Simulation summary

| Compound | Space group | System | Theory | Remark | Result |
|---|---|---|---|---|---|
| ZnCu5Pd2 | No. 55 | - | r2SCAN | - | mean Bader basin volume (Pd) 15.9 Å³; mean Bader basin volume (Cu) 11.5 Å³; mean Bader basin volume (Zn) 11.2 Å³ |
| MoV2Ti6 | No. 2 | - | r2SCAN | - | plasma frequency 2.25 eV; rms Fermi velocity 1.71 ×10⁵ m/s; resistivity times mean free path 18.2 ×10⁻¹⁶ Ω m²; lowest plasma frequency 1.78 eV; highest plasma frequency 2.76 eV; resistivity times mean free path along best axis 12.9 ×10⁻¹⁶ Ω m² |
| ZnO (10−10)–Pt3Sn (111) interface | - | - | r2SCAN+rVV10 | this method failed a lab check: a work of adhesion's change between two substrates | work of separation 1.46 J/m²; work of adhesion (at most twice the metal's surface energy) 1.46 J/m² |
| BaBi2Mo4O16 | C2/c | at 300 K | r2SCAN | - | lattice thermal conductivity (a) 1.3 W/(m K); lattice thermal conductivity (b) 1.2 W/(m K); lattice thermal conductivity (c) 0.88 W/(m K) |
| Ni3C (nickel carbide) | No. 167 | (0001) face, terminated by 3 Ni over C | r2SCAN | - | work function 5.12 eV |
| La2Co2Sn2C | C2/m | - | r2SCAN | - | interband ε2 (0.5 eV) 30; interband ε2 (0.75 eV) 22; interband ε2 (1 eV) 19; interband ε2 (1.25 eV) 22; interband ε2 (1.5 eV) 21; interband ε2 (2 eV) 16 |
| Mn2CoN2 | No. 139 | - | r2SCAN | metallic, and in good metals electrons carry most of the heat | bulk over shear modulus 1.42; longitudinal sound speed 6.55 km/s; transverse sound speed 3.95 km/s; mean sound speed 4.36 km/s; Debye temperature 603 K; minimum lattice thermal conductivity 1.7 W/(m K) |
| Al2Cu2RhPtTi2 | No. 115 | - | r2SCAN | - | resistivity from phonons at 300 K (in the basal plane) 68.70 μΩ cm; resistivity from phonons at 300 K (along c) 69.09 μΩ cm; electron-phonon coupling constant λ 0.556; electrons' mean free path at 300 K 2.375 nm |
| Hf6InBi | Pm-3 | - | r2SCAN | - | formation energy -0.10 eV per atom |
| Gd2S3O12 | No. 167 | - | r2SCAN | - | net magnetic moment 0.82 μB per atom |
| GaCuAg2O4 | No. 10 | - | r2SCAN+U | - | shear modulus 45 GPa; Young's modulus 124 GPa |
| CsSnAs | C2/m | - | r2SCAN+rVV10 | - | band centre from the valence band top (filled shells, As 4s) -10.56 eV; electrons per atom (filled shells, As 4p) 4.0; band centre from the valence band top (filled shells, As 4p) -2.43 eV |